Calculated properties

Q: What does DFT-r2SCAN give for Sr5In2Bi [I4/mcm]?
A: The plasma frequency ω_p is 1.56 eV, the rms band velocity at the Fermi level is 3.03 ×10⁵ m/s, the ρλ is 68.7 ×10⁻¹⁶ Ω m², the smallest principal plasma frequency is 1.47 eV, the Drude plasma energy (maximum over directions) is 1.71 eV and the product of resistivity and electron mean free path along the most favourable axis is 58.7 ×10⁻¹⁶ Ω m².

Task: estimate the r2SCAN+rVV10 result for Bi2Pd4Ba3As2 [P-3m1].
Answer: plasma frequency ω_p 3.74 eV, rms band velocity at the Fermi level 5.64 ×10⁵ m/s, ρλ 22.9 ×10⁻¹⁶ Ω m², smallest principal plasma frequency 0.51 eV, Drude plasma energy (maximum over directions) 4.57 eV and product of resistivity and electron mean free path along the most favourable axis 15.4 ×10⁻¹⁶ Ω m²

Q: What does DFT-r2SCAN give for In5Ti2Zr [I4/mmm]?
A: The plasma frequency ω_p is 3.27 eV, the rms band velocity at the Fermi level is 4.36 ×10⁵ m/s, the ρλ is 21.1 ×10⁻¹⁶ Ω m², the smallest principal plasma frequency is 2.22 eV, the Drude plasma energy (maximum over directions) is 3.68 eV and the product of resistivity and electron mean free path along the most favourable axis is 16.7 ×10⁻¹⁶ Ω m².

Q: What does DFT-r2SCAN give for Sn2AuPdBa [P4/nmm]?
A: The plasma frequency ω_p is 4.77 eV, the rms band velocity at the Fermi level is 6.80 ×10⁵ m/s, the ρλ is 15.3 ×10⁻¹⁶ Ω m², the smallest principal plasma frequency is 3.27 eV, the Drude plasma energy (maximum over directions) is 5.37 eV and the product of resistivity and electron mean free path along the most favourable axis is 12.2 ×10⁻¹⁶ Ω m².

Q: What does DFT-r2SCAN give for RhLa3Ge2 [Pnma]?
A: The plasma frequency ω_p is 0.92 eV, the rms band velocity at the Fermi level is 2.45 ×10⁵ m/s, the ρλ is 150 ×10⁻¹⁶ Ω m², the smallest principal plasma frequency is 0.67 eV, the Drude plasma energy (maximum over directions) is 1.16 eV and the product of resistivity and electron mean free path along the most favourable axis is 104 ×10⁻¹⁶ Ω m².

Task: estimate the DFT-r2SCAN result for Al3Ga4AuSr2 [P-4m2].
Answer: plasma frequency ω_p 4.60 eV, rms band velocity at the Fermi level 7.52 ×10⁵ m/s, ρλ 18.5 ×10⁻¹⁶ Ω m², smallest principal plasma frequency 3.27 eV, Drude plasma energy (maximum over directions) 5.13 eV and product of resistivity and electron mean free path along the most favourable axis 15.6 ×10⁻¹⁶ Ω m²

Task: estimate the DFT-r2SCAN result for Rh2MgAs [P4/mmm].
Answer: plasma frequency ω_p 5.85 eV, rms band velocity at the Fermi level 7.45 ×10⁵ m/s, ρλ 11.7 ×10⁻¹⁶ Ω m², smallest principal plasma frequency 5.00 eV, Drude plasma energy (maximum over directions) 7.24 eV and product of resistivity and electron mean free path along the most favourable axis 7.56 ×10⁻¹⁶ Ω m²

Task: estimate the DFT-r2SCAN result for Sn2NiSc [Cmcm].
Answer: plasma frequency ω_p 3.81 eV, rms band velocity at the Fermi level 4.98 ×10⁵ m/s, ρλ 17.6 ×10⁻¹⁶ Ω m², smallest principal plasma frequency 3.40 eV, Drude plasma energy (maximum over directions) 4.01 eV and product of resistivity and electron mean free path along the most favourable axis 15.4 ×10⁻¹⁶ Ω m²

Task: estimate the DFT-r2SCAN result for Pt2IrFe [Cmmm].
Answer: plasma frequency ω_p 6.66 eV, rms band velocity at the Fermi level 5.65 ×10⁵ m/s, ρλ 7.03 ×10⁻¹⁶ Ω m², smallest principal plasma frequency 6.10 eV, Drude plasma energy (maximum over directions) 7.50 eV and product of resistivity and electron mean free path along the most favourable axis 5.41 ×10⁻¹⁶ Ω m²

Q: What does DFT-r2SCAN give for Sn4Zn3RhBa2 [P-4m2]?
A: The plasma frequency ω_p is 4.33 eV, the rms band velocity at the Fermi level is 5.84 ×10⁵ m/s, the ρλ is 17.6 ×10⁻¹⁶ Ω m², the smallest principal plasma frequency is 2.42 eV, the Drude plasma energy (maximum over directions) is 5.02 eV and the product of resistivity and electron mean free path along the most favourable axis is 13.4 ×10⁻¹⁶ Ω m².

Q: What does DFT-r2SCAN give for NiAu2 [I4/mmm]?
A: The plasma frequency ω_p is 5.20 eV, the rms band velocity at the Fermi level is 5.76 ×10⁵ m/s, the ρλ is 11.9 ×10⁻¹⁶ Ω m², the smallest principal plasma frequency is 5.20 eV, the Drude plasma energy (maximum over directions) is 5.22 eV and the product of resistivity and electron mean free path along the most favourable axis is 11.8 ×10⁻¹⁶ Ω m².

Q: What does DFT-r2SCAN give for Ir2Y3Si4 [C2/m]?
A: The plasma frequency ω_p is 2.68 eV, the rms band velocity at the Fermi level is 3.57 ×10⁵ m/s, the ρλ is 26.3 ×10⁻¹⁶ Ω m², the smallest principal plasma frequency is 2.16 eV, the Drude plasma energy (maximum over directions) is 2.92 eV and the product of resistivity and electron mean free path along the most favourable axis is 22.7 ×10⁻¹⁶ Ω m².

Task: estimate the DFT-r2SCAN result for Cu5Rh5La2 [Pmmm].
Answer: plasma frequency ω_p 3.28 eV, rms band velocity at the Fermi level 3.33 ×10⁵ m/s, ρλ 16.7 ×10⁻¹⁶ Ω m², smallest principal plasma frequency 2.22 eV, Drude plasma energy (maximum over directions) 3.71 eV and product of resistivity and electron mean free path along the most favourable axis 12.1 ×10⁻¹⁶ Ω m²

Q: What does DFT-r2SCAN give for In4MnCuS8 [R3m]?
A: The plasma frequency ω_p is 0.82 eV, the rms band velocity at the Fermi level is 1.53 ×10⁵ m/s, the ρλ is 138 ×10⁻¹⁶ Ω m², the smallest principal plasma frequency is 0.55 eV, the Drude plasma energy (maximum over directions) is 0.93 eV and the product of resistivity and electron mean free path along the most favourable axis is 111 ×10⁻¹⁶ Ω m².

Task: estimate the DFT-r2SCAN result for Co9Ta2Zr [R-3m].
Answer: plasma frequency ω_p 2.66 eV, rms band velocity at the Fermi level 1.74 ×10⁵ m/s, ρλ 14.1 ×10⁻¹⁶ Ω m², smallest principal plasma frequency 2.46 eV, Drude plasma energy (maximum over directions) 2.75 eV and product of resistivity and electron mean free path along the most favourable axis 13.2 ×10⁻¹⁶ Ω m²

Task: estimate the DFT-r2SCAN result for ordered Ba0.8Sr0.2Mg [P4/mmm].
Answer: plasma frequency ω_p 3.50 eV, rms band velocity at the Fermi level 4.99 ×10⁵ m/s, ρλ 21.6 ×10⁻¹⁶ Ω m², smallest principal plasma frequency 3.15 eV, Drude plasma energy (maximum over directions) 3.66 eV and product of resistivity and electron mean free path along the most favourable axis 18.5 ×10⁻¹⁶ Ω m²

Q: What does DFT-r2SCAN give for BiP2O7 [P2_1/c]?
A: The plasma frequency ω_p is 0.90 eV, the rms band velocity at the Fermi level is 1.71 ×10⁵ m/s, the ρλ is 120 ×10⁻¹⁶ Ω m², the smallest principal plasma frequency is 0.30 eV, the Drude plasma energy (maximum over directions) is 1.11 eV and the product of resistivity and electron mean free path along the most favourable axis is 81.5 ×10⁻¹⁶ Ω m².

Q: What does DFT-r2SCAN give for Fe21Ti2B6 [Fm-3m]?
A: The plasma frequency ω_p is 2.91 eV, the rms band velocity at the Fermi level is 2.29 ×10⁵ m/s, the ρλ is 18.7 ×10⁻¹⁶ Ω m² and the current spin polarisation P is 78 %.

Q: What does DFT-r2SCAN give for GaZn2Rh4Zr [P4/mmm]?
A: The plasma frequency ω_p is 3.79 eV, the rms band velocity at the Fermi level is 5.83 ×10⁵ m/s, the ρλ is 22.4 ×10⁻¹⁶ Ω m², the smallest principal plasma frequency is 3.77 eV, the Drude plasma energy (maximum over directions) is 3.84 eV and the product of resistivity and electron mean free path along the most favourable axis is 21.8 ×10⁻¹⁶ Ω m².

Task: estimate the DFT-r2SCAN result for Au2V2Ta [I4/mmm].
Answer: plasma frequency ω_p 3.41 eV, rms band velocity at the Fermi level 3.60 ×10⁵ m/s, ρλ 16.2 ×10⁻¹⁶ Ω m², smallest principal plasma frequency 2.66 eV, Drude plasma energy (maximum over directions) 3.73 eV and product of resistivity and electron mean free path along the most favourable axis 13.6 ×10⁻¹⁶ Ω m²

Task: estimate the DFT-r2SCAN result for SnMg4Sr2Ge3 [P-4m2].
Answer: plasma frequency ω_p 4.22 eV, rms band velocity at the Fermi level 9.28 ×10⁵ m/s, ρλ 32.3 ×10⁻¹⁶ Ω m², smallest principal plasma frequency 0.69 eV, Drude plasma energy (maximum over directions) 5.14 eV and product of resistivity and electron mean free path along the most favourable axis 22.2 ×10⁻¹⁶ Ω m²

Q: What does r2SCAN+rVV10 give for BiY4As2 [Cmcm]?
A: The plasma frequency ω_p is 2.23 eV, the rms band velocity at the Fermi level is 3.27 ×10⁵ m/s, the ρλ is 34.1 ×10⁻¹⁶ Ω m², the smallest principal plasma frequency is 1.27 eV, the Drude plasma energy (maximum over directions) is 2.61 eV and the product of resistivity and electron mean free path along the most favourable axis is 24.9 ×10⁻¹⁶ Ω m².

Task: estimate the DFT-r2SCAN result for Pt5Rh [C2/m].
Answer: plasma frequency ω_p 7.22 eV, rms band velocity at the Fermi level 4.90 ×10⁵ m/s, ρλ 5.37 ×10⁻¹⁶ Ω m², smallest principal plasma frequency 6.80 eV, Drude plasma energy (maximum over directions) 7.56 eV and product of resistivity and electron mean free path along the most favourable axis 4.81 ×10⁻¹⁶ Ω m²

Q: What does r2SCAN+rVV10 give for PtTaS5 [Cmcm]?
A: The plasma frequency ω_p is 2.47 eV, the rms band velocity at the Fermi level is 4.79 ×10⁵ m/s, the ρλ is 42.4 ×10⁻¹⁶ Ω m², the smallest principal plasma frequency is 0.51 eV, the Drude plasma energy (maximum over directions) is 3.27 eV and the product of resistivity and electron mean free path along the most favourable axis is 25.5 ×10⁻¹⁶ Ω m².

Task: estimate the DFT-r2SCAN result for Rh2GeSb [P2_1/m].
Answer: plasma frequency ω_p 3.66 eV, rms band velocity at the Fermi level 7.14 ×10⁵ m/s, ρλ 27.1 ×10⁻¹⁶ Ω m², smallest principal plasma frequency 2.51 eV, Drude plasma energy (maximum over directions) 4.93 eV and product of resistivity and electron mean free path along the most favourable axis 15.2 ×10⁻¹⁶ Ω m²

Q: What does DFT-r2SCAN give for InFe4Y [F-43m]?
A: The plasma frequency ω_p is 2.02 eV, the rms band velocity at the Fermi level is 2.64 ×10⁵ m/s, the ρλ is 39.6 ×10⁻¹⁶ Ω m² and the current spin polarisation P is 74 %.

Q: What does DFT-r2SCAN give for Al3RhNiCoZr3 [P-6]?
A: The plasma frequency ω_p is 2.95 eV, the rms band velocity at the Fermi level is 3.29 ×10⁵ m/s, the ρλ is 20.6 ×10⁻¹⁶ Ω m², the smallest principal plasma frequency is 1.76 eV, the Drude plasma energy (maximum over directions) is 4.46 eV and the product of resistivity and electron mean free path along the most favourable axis is 9.66 ×10⁻¹⁶ Ω m².

Q: What does DFT-r2SCAN give for AuRh2Mg8 [C2/m]?
A: The plasma frequency ω_p is 4.88 eV, the rms band velocity at the Fermi level is 7.10 ×10⁵ m/s, the ρλ is 15.4 ×10⁻¹⁶ Ω m², the smallest principal plasma frequency is 4.67 eV, the Drude plasma energy (maximum over directions) is 5.15 eV and the product of resistivity and electron mean free path along the most favourable axis is 14.0 ×10⁻¹⁶ Ω m².

Q: What does DFT-r2SCAN give for Sc6CuAg5 [Immm]?
A: The plasma frequency ω_p is 4.73 eV, the rms band velocity at the Fermi level is 4.95 ×10⁵ m/s, the ρλ is 11.4 ×10⁻¹⁶ Ω m², the smallest principal plasma frequency is 4.60 eV, the Drude plasma energy (maximum over directions) is 4.91 eV and the product of resistivity and electron mean free path along the most favourable axis is 10.6 ×10⁻¹⁶ Ω m².

Task: estimate the r2SCAN+U result for Fe2SrBaO6 [P4/mmm].
Answer: plasma frequency ω_p 3.29 eV, rms band velocity at the Fermi level 6.30 ×10⁵ m/s, ρλ 30.4 ×10⁻¹⁶ Ω m², smallest principal plasma frequency 3.27 eV, Drude plasma energy (maximum over directions) 3.30 eV and product of resistivity and electron mean free path along the most favourable axis 29.9 ×10⁻¹⁶ Ω m²

Q: What does DFT-r2SCAN give for Co2FeHf [R-3m]?
A: The plasma frequency ω_p is 2.68 eV, the rms band velocity at the Fermi level is 2.05 ×10⁵ m/s, the ρλ is 17.2 ×10⁻¹⁶ Ω m², the smallest principal plasma frequency is 2.60 eV, the Drude plasma energy (maximum over directions) is 2.83 eV and the product of resistivity and electron mean free path along the most favourable axis is 15.5 ×10⁻¹⁶ Ω m².

Task: estimate the DFT-r2SCAN result for Cu7Si2 [P-3m1].
Answer: plasma frequency ω_p 7.61 eV, rms band velocity at the Fermi level 10.4 ×10⁵ m/s, ρλ 9.03 ×10⁻¹⁶ Ω m², smallest principal plasma frequency 7.03 eV, Drude plasma energy (maximum over directions) 7.88 eV and product of resistivity and electron mean free path along the most favourable axis 8.36 ×10⁻¹⁶ Ω m²